Calculated properties

We ran HSE on monoclinic ZrPt2Ge3 [Pm, #6] and found that its conventional cell volume is 114.1 Å³ and its number of formula units Z is 1.
When monoclinic UNpZr2N4 [P2/m, #10] is calculated with r²SCAN, the conventional cell volume (Z = 1) is 106.9 Å³.
When cubic RuPtP [F-43m, #216] is calculated with LDA, the conventional cell volume is 169.4 Å³ and the number of formula units Z is 4.
When orthorhombic Sr4Pd5ZnP6 [Immm, #71] is calculated with r²SCAN, the conventional cell volume (32 atoms) is 613.8 Å³.
We ran r²SCAN on KY4Ge5 [Pmma] and found that its conventional cell volume (20 atoms) is 534.0 Å³.
When orthorhombic RbSc2Cl7 [Cmmm, #65] is calculated with GGA-PBEsol, the conventional cell volume (Z = 2) is 513.2 Å³.
When orthorhombic BaInZnGa2 [F222, #22] is calculated with r2SCAN+D3(BJ), the conventional cell volume (Z = 4) is 464.5 Å³.
When rhombohedral HgGa4Sb4S [R3m, #160] is calculated with GGA-PBEsol, the conventional cell volume (hexagonal axes) is 838.0 Å³ and the number of atoms in the cell is 30.
We ran PET-MAD-S 1.6+D3(BJ) (machine-learned potential) on InAl4P2Sb3 [Cm] and found that its conventional cell volume is 519.0 Å³, its number of formula units Z is 2 and its volume per atom is 25.95 Å³.
When Ag3In3AuSb [Pmm2] is calculated with PET-OMAD-S (machine-learned potential), the conventional cell volume (Z = 1) is 167.8 Å³ and the volume per atom is 20.98 Å³.
When rhombohedral BaHfO2 [R3m, #160] is calculated with LDA, the conventional cell volume (hexagonal axes, Z = 3) is 226.6 Å³.
When orthorhombic FrAuTl2 [Cmcm, #63] is calculated with r²SCAN, the conventional cell volume is 569.0 Å³ and the number of atoms in the cell is 16.
When cubic Mg4SiGeO8 [F-43m, #216] is calculated with PET-OMAD-S (machine-learned potential), the conventional cell volume (56 atoms) is 547.7 Å³.
We ran r²SCAN on tetragonal Ba3Ti2S7 [I4/mmm, #139] and found that its conventional cell volume (24 atoms) is 582.9 Å³ and its volume per atom is 24.29 Å³.
We ran GGA-PBEsol on Ni5PdGaTe2 [I4mm] and found that its conventional cell volume is 271.6 Å³ and its number of formula units Z is 2.
When monoclinic ReFeB8 [C2/m, #12] is calculated with PET-OMat-S (machine-learned potential), the conventional cell volume is 157.8 Å³ and the number of formula units Z is 2.
When triclinic Al2SeSI2 [P-1, #2] is calculated with r2SCAN+D3(BJ), the conventional cell volume is 376.1 Å³ and the number of formula units Z is 2.
We ran rev-vdW-DF2 on InGa3Sb4 [P-43m] and found that its conventional cell volume is 254.1 Å³ and its number of formula units Z is 1.
We ran LDA on hexagonal ZnGeN2 [P-6m2, #187] and found that its conventional cell volume (Z = 1) is 49.12 Å³ and its volume per atom is 12.28 Å³.
When B2 MgSc [Pm-3m] is calculated with CHGNet 0.3.0 (machine-learned potential), the conventional cell volume (2 atoms) is 45.84 Å³.
When rhombohedral Al2Ga3P4Sb [R3m, #160] is calculated with HSE, the conventional cell volume (hexagonal axes, 30 atoms) is 660.0 Å³.
When orthorhombic ZrTe5 [Cmcm, #63] is calculated with r2SCAN+D3(BJ), the conventional cell volume is 810.5 Å³ and the number of atoms in the cell is 24.
We ran GGA-PBEsol on orthorhombic SnGeN2 [Ima2, #46] and found that its conventional cell volume is 220.6 Å³ and its number of formula units Z is 4.
We ran r2SCAN+rVV10 on triclinic C16H32N4O8S2 [P-1, #2] and found that its conventional cell volume (Z = 1) is 528.9 Å³.